Simulation summary

BEEF-vdW run on Ni3In (space group P63/mmc), at 4 GPa finished: density of states within about 0.2 eV of the Fermi energy = 1.081 states/eV per atom, spin polarization P close to the Fermi level = -42.26 %, largest atomic spin magnetic moment = 0.169 μB
rVV10 run on SiH3I (space group Pmn21), in the unit cell of SiH3Br finished: lowest q = 0 optical phonon frequency ν_opt (minus sign if imaginary) = 39.93 cm-1
r2SCAN run on SrPdGa11 (space group C2/m) finished: mean Bader charge on strontium atoms = 1.38 e, mean Bader charge on palladium atoms = -0.73 e, mean Bader charge on gallium atoms = -0.06 e
r2SCAN run on VNi (space group I41/amd) finished: E_form of the lowest-energy stoichiometric antisite pair = 0.13 eV
r2SCAN+U run on Mn3Nb(PO4)4 (space group P1), (101) facet, terminated by O over O and O, from the bulk band edges finished: surface ionization energy = 6.97 eV
HSE06 run on MgZr5Zn4 (space group P4/mmm), (101) facet, film thickness 6.5 Å finished: theoretical Eg = 0.00 eV
HSE06 + SOC run on ZnSe0.5625Te0.4375/Hg0.5625Zn0.4375S0.6875Te0.3125 on InP(110) finished: CBO (second layer − the first layer) = -1.084 eV, VBO (first layer − the second layer) = 0.021 eV, theoretical Eg(first layer) = 1.840 eV, theoretical Eg(second layer) = 0.777 eV
r2SCAN run on Y2Mo2O7 (space group Fd-3m), at 15 GPa finished: density of states within about 0.4 eV of the Fermi energy = 0.213 states/eV per atom, spin polarization P close to the Fermi level = 99.69 %, largest atomic spin magnetic moment = 1.742 μB
r2SCAN+U run on Ge2VO6 (space group P42/mnm), temperature: 300 finished: four-phonon contribution to the total scattering rate of heat-carrying phonons at 300 K (BTE, r2SCAN+U) = 2.8 %, phonon mean free path at 50% cumulative lattice thermal conductivity at 300 K (BTE, r2SCAN+U) = 67.7 nm, enhancement of lattice thermal conductivity by isotopic purification at 300 K (r2SCAN+U) = 3.1 %
r2SCAN run on LaHfGe3 (space group P63/mmc) finished: C11 = 194 GPa, C12 = 62.3 GPa, C13 = 49.3 GPa, C33 = 163 GPa, C44 = 57.9 GPa
HSE06 run on Te2O3F2 (space group P-1) finished: high-frequency dielectric constant ε∞ = 3.84, refractive index n = 1.96, Δn = 0.148, sub-bandgap reflectance = 0.105, electronic contribution to the polarizability = 11.5 Å³ per formula unit
r2SCAN run on TiV3Ga2C2 (space group P3m1) finished: unscreened plasma frequency = 3.0 eV, ⟨v_F²⟩^(1/2) = 0.31 ×10⁶ m/s, total DOS at the Fermi level (both spins) = 0.42 per eV per atom, λep = 0.25, transport EPC parameter = 0.28, phonon energy ħω where cumulative λtr(ω) reaches λtr/2 = 32 meV
r2SCAN run on BaYPt2Ga2 (space group P-3m1) finished: spectral width of the hyperbolic regime = 0.18 eV, average interband ε₂ between 800 and 2500 nm = 28
r2SCAN shifted to the HSE06 gap run on LaB2O4F (space group Pbca) finished: index of refraction along a at a wavelength of 589 nm = 1.62, b-axis refractive index at 589 nm = 1.69, refractive index nc at 589 nm = 1.70
r2SCAN+SOC run on Ta3TiV6W2 (space group R3m) finished: theoretical Eg = 0.00 eV
r2SCAN shifted to the HSE06 gap run on KCuPaS3 (space group Cmcm) finished: theoretical absorption onset relative to the band gap = 0.07 eV, direct optical absorption coefficient α at λ = 589 nm = 0.00 per μm, ideal solar cell efficiency for a 0.5 μm thick absorber with direct absorption only = 16.7 %